* O3-sodium cobalt oxide (NaCoO2) (space group #166): r²SCAN+U vibrational entropy (50 K) 1.2 J/(mol K), vibrational entropy (100 K) 8.0 J/(mol K), vibrational entropy (200 K) 32.8 J/(mol K), vibrational entropy (298 K) 58.0 J/(mol K), vibrational entropy (600 K) 116.4 J/(mol K), vibrational entropy (1000 K) 164.4 J/(mol K)
* ZnInAsTe (space group R3m): r²SCAN+rVV10 vibrational entropy (50 K) 26.0 J/(mol K), vibrational entropy (100 K) 64.4 J/(mol K), vibrational entropy (200 K) 121.6 J/(mol K), vibrational entropy (298 K) 158.8 J/(mol K), vibrational entropy (600 K) 226.8 J/(mol K), vibrational entropy (1000 K) 277.6 J/(mol K)
* La₅Nb₂O₁₂ (space group #12): r2SCAN vibrational entropy (50 K) 30 J/(mol K), vibrational entropy (100 K) 112 J/(mol K), vibrational entropy (200 K) 287 J/(mol K), vibrational entropy (298 K) 429 J/(mol K), vibrational entropy (600 K) 728 J/(mol K), vibrational entropy (1000 K) 961 J/(mol K)
* ZrVO4 (space group P2/c): r²SCAN+U vibrational entropy (50 K) 2.4 J/(mol K), vibrational entropy (100 K) 16.2 J/(mol K), vibrational entropy (200 K) 56.4 J/(mol K), vibrational entropy (298 K) 94.8 J/(mol K), vibrational entropy (600 K) 182.4 J/(mol K), vibrational entropy (1000 K) 255.0 J/(mol K)
* Ba3BPS7 (space group Pnma): r²SCAN+rVV10 vibrational entropy (50 K) 55 J/(mol K), vibrational entropy (100 K) 145 J/(mol K), vibrational entropy (200 K) 284 J/(mol K), vibrational entropy (298 K) 382 J/(mol K), vibrational entropy (600 K) 572 J/(mol K), vibrational entropy (1000 K) 721 J/(mol K)
* cesium diuranate (Cs2U2O7) (space group #12): r2SCAN vibrational entropy (50 K) 55 J/(mol K), vibrational entropy (100 K) 130 J/(mol K), vibrational entropy (200 K) 248 J/(mol K), vibrational entropy (298 K) 333 J/(mol K), vibrational entropy (600 K) 506 J/(mol K), vibrational entropy (1000 K) 641 J/(mol K); vs experiment: standard entropy = 327.75 J/(mol K) (298.15 K, adiabatic calorimetry)
* Sr₃YCoO₆ (space group #167): r²SCAN+U vibrational entropy (50 K) 12 J/(mol K), vibrational entropy (100 K) 55 J/(mol K), vibrational entropy (200 K) 153 J/(mol K), vibrational entropy (298 K) 235 J/(mol K), vibrational entropy (600 K) 407 J/(mol K), vibrational entropy (1000 K) 543 J/(mol K)
* FeAlO(PO4) (space group P21/c): r²SCAN+U vibrational entropy (50 K) 7.2 J/(mol K), vibrational entropy (100 K) 29.6 J/(mol K), vibrational entropy (200 K) 80.8 J/(mol K), vibrational entropy (298 K) 126.4 J/(mol K), vibrational entropy (600 K) 232.8 J/(mol K), vibrational entropy (1000 K) 325.6 J/(mol K)
* cadmium metagermanate ilmenite (CdGeO3): r2SCAN vibrational entropy (50 K) 7.0 J/(mol K), vibrational entropy (100 K) 25.0 J/(mol K), vibrational entropy (200 K) 63.0 J/(mol K), vibrational entropy (298 K) 97.0 J/(mol K), vibrational entropy (600 K) 171.0 J/(mol K), vibrational entropy (1000 K) 232.0 J/(mol K)
* RbGdO₂ (space group #166): r2SCAN vibrational entropy (50 K) 12.8 J/(mol K), vibrational entropy (100 K) 38.8 J/(mol K), vibrational entropy (200 K) 84.0 J/(mol K), vibrational entropy (298 K) 117.2 J/(mol K), vibrational entropy (600 K) 182.4 J/(mol K), vibrational entropy (1000 K) 232.4 J/(mol K)
* UVO5 (space group Pbcm): r²SCAN+U vibrational entropy (50 K) 9.8 J/(mol K), vibrational entropy (100 K) 35.7 J/(mol K), vibrational entropy (200 K) 93.8 J/(mol K), vibrational entropy (298 K) 142.8 J/(mol K), vibrational entropy (600 K) 247.8 J/(mol K), vibrational entropy (1000 K) 332.5 J/(mol K)
* tetragonal garnet calcium metagermanate (CaGeO3): r2SCAN vibrational entropy (50 K) 3.5 J/(mol K), vibrational entropy (100 K) 17.5 J/(mol K), vibrational entropy (200 K) 54.5 J/(mol K), vibrational entropy (298 K) 87.5 J/(mol K), vibrational entropy (600 K) 161.0 J/(mol K), vibrational entropy (1000 K) 221.5 J/(mol K); vs experiment: CaGeO3 (triclinic, P-1): standard entropy = 87.4 J/(mol K) (298 K)
* BSeF (space group #156): r²SCAN+rVV10 vibrational entropy (50 K) 7.5 J/(mol K), vibrational entropy (100 K) 21.0 J/(mol K), vibrational entropy (200 K) 46.5 J/(mol K), vibrational entropy (298 K) 66.9 J/(mol K), vibrational entropy (600 K) 110.1 J/(mol K), vibrational entropy (1000 K) 145.8 J/(mol K)
* aluminum oxychloride (AlOCl) (space group #59): r²SCAN+rVV10 vibrational entropy (100 K) 11.1 J/(mol K), vibrational entropy (200 K) 33.0 J/(mol K), vibrational entropy (298 K) 53.1 J/(mol K), vibrational entropy (600 K) 97.5 J/(mol K), vibrational entropy (1000 K) 133.8 J/(mol K); vs experiment: AlOCl (phase not stated): standard entropy = 54.4 J/(mol K) (298 K)
* Y₂Rh₆BC (space group #225): r2SCAN vibrational entropy (50 K) 23 J/(mol K), vibrational entropy (100 K) 94 J/(mol K), vibrational entropy (200 K) 213 J/(mol K), vibrational entropy (298 K) 297 J/(mol K), vibrational entropy (600 K) 459 J/(mol K), vibrational entropy (1000 K) 584 J/(mol K)
* NiCo₄S₈ (space group #216): r2SCAN vibrational entropy (50 K) 17 J/(mol K), vibrational entropy (100 K) 73 J/(mol K), vibrational entropy (200 K) 207 J/(mol K), vibrational entropy (298 K) 313 J/(mol K), vibrational entropy (600 K) 525 J/(mol K), vibrational entropy (1000 K) 686 J/(mol K)
* VBe12 (space group I4/mmm): r2SCAN vibrational entropy (50 K) 1 J/(mol K), vibrational entropy (100 K) 10 J/(mol K), vibrational entropy (200 K) 61 J/(mol K), vibrational entropy (298 K) 127 J/(mol K), vibrational entropy (600 K) 302 J/(mol K), vibrational entropy (1000 K) 454 J/(mol K)
* Sr3BiN (space group P63/mmc): r²SCAN+rVV10 vibrational entropy (50 K) 35.0 J/(mol K), vibrational entropy (100 K) 83.5 J/(mol K), vibrational entropy (200 K) 151.5 J/(mol K), vibrational entropy (298 K) 196.5 J/(mol K), vibrational entropy (600 K) 280.5 J/(mol K), vibrational entropy (1000 K) 343.5 J/(mol K)
* CaCu2Sn2 (space group C2/m): r2SCAN vibrational entropy (50 K) 25.0 J/(mol K), vibrational entropy (100 K) 74.5 J/(mol K), vibrational entropy (200 K) 147.5 J/(mol K), vibrational entropy (298 K) 194.5 J/(mol K), vibrational entropy (600 K) 280.0 J/(mol K), vibrational entropy (1000 K) 343.5 J/(mol K)
* β-aluminum hydride (AlH3): r2SCAN vibrational entropy (50 K) 1.2 J/(mol K), vibrational entropy (100 K) 5.6 J/(mol K), vibrational entropy (200 K) 17.6 J/(mol K), vibrational entropy (298 K) 30.0 J/(mol K), vibrational entropy (600 K) 66.4 J/(mol K), vibrational entropy (1000 K) 104.8 J/(mol K); vs experiment: AlH3 (R-3c): standard entropy = 7.18 cal/(mol K) (298 K)
* ordered ZnSiSb₀.₅As₁.₅ (space group #5): r2SCAN vibrational entropy (50 K) 14.0 J/(mol K), vibrational entropy (100 K) 41.6 J/(mol K), vibrational entropy (200 K) 89.6 J/(mol K), vibrational entropy (298 K) 124.0 J/(mol K), vibrational entropy (600 K) 190.0 J/(mol K), vibrational entropy (1000 K) 240.4 J/(mol K)
* Sr₂AlGeP (space group #11): r²SCAN+rVV10 vibrational entropy (50 K) 22.5 J/(mol K), vibrational entropy (100 K) 65.0 J/(mol K), vibrational entropy (200 K) 131.0 J/(mol K), vibrational entropy (298 K) 175.5 J/(mol K), vibrational entropy (600 K) 259.5 J/(mol K), vibrational entropy (1000 K) 322.5 J/(mol K)
* Nd₂As₄O₉ (space group #2): r2SCAN vibrational entropy (50 K) 38 J/(mol K), vibrational entropy (100 K) 110 J/(mol K), vibrational entropy (200 K) 243 J/(mol K), vibrational entropy (298 K) 350 J/(mol K), vibrational entropy (600 K) 576 J/(mol K), vibrational entropy (1000 K) 759 J/(mol K)
* Mn₂Ga₂S₅ (space group #164): r²SCAN+rVV10 vibrational entropy (50 K) 27.0 J/(mol K), vibrational entropy (100 K) 84.6 J/(mol K), vibrational entropy (200 K) 190.8 J/(mol K), vibrational entropy (298 K) 268.2 J/(mol K), vibrational entropy (600 K) 416.7 J/(mol K), vibrational entropy (1000 K) 529.2 J/(mol K)